Crystal & Symmetry & Functional & Result \\
\hline
Ta4SiC2As & P-6m2 & r2SCAN & interband contribution to ε$_{2}$ at 3 eV 16; interband contribution to ε$_{2}$ at 5 eV 11 \\
tetragonal Al5 Rh2 Zr1 & I4/mmm & r2SCAN & interband contribution to ε$_{2}$ at 3 eV 15; interband contribution to ε$_{2}$ at 5 eV 11 \\
tetragonal Co5 Fe2 Ir1 & I4/mmm & r2SCAN & interband contribution to ε$_{2}$ at 0.5 eV 90; interband contribution to ε$_{2}$ at 0.75 eV 56; interband contribution to ε$_{2}$ at 1 eV 46; interband contribution to ε$_{2}$ at 1.25 eV 31; interband contribution to ε$_{2}$ at 1.5 eV 25; interband contribution to ε$_{2}$ at 2 eV 21 \\
tetragonal Al1 Mo1 V2 & P4/mmm & r2SCAN & interband contribution to ε$_{2}$ at 0.5 eV 51; interband contribution to ε$_{2}$ at 0.75 eV 48; interband contribution to ε$_{2}$ at 1 eV 40; interband contribution to ε$_{2}$ at 1.25 eV 30; interband contribution to ε$_{2}$ at 1.5 eV 30; interband contribution to ε$_{2}$ at 2 eV 29 \\
tetragonal Ge4 La2 Rh1 Zn3 & P$\bar{4}$m2 & r2SCAN & interband contribution to ε$_{2}$ at 3 eV 11; interband contribution to ε$_{2}$ at 5 eV 9.3 \\
Ba2SrPd4Sn3 & P-4m2 & r2SCAN & interband contribution to ε$_{2}$ at 3 eV 9.0; interband contribution to ε$_{2}$ at 5 eV 5.3 \\
cubic Br3 Cr1 Tl1 & Pm$\bar{3}$m & r2SCAN+U+rVV10 & interband contribution to ε$_{2}$ at 3 eV 0.24; interband contribution to ε$_{2}$ at 5 eV 6.1 \\
orthorhombic Ag4 Sr2 Zn5 & Fmmm & r2SCAN & interband contribution to ε$_{2}$ at 0.5 eV 77; interband contribution to ε$_{2}$ at 0.75 eV 42; interband contribution to ε$_{2}$ at 1 eV 27; interband contribution to ε$_{2}$ at 1.25 eV 16; interband contribution to ε$_{2}$ at 1.5 eV 15; interband contribution to ε$_{2}$ at 2 eV 13 \\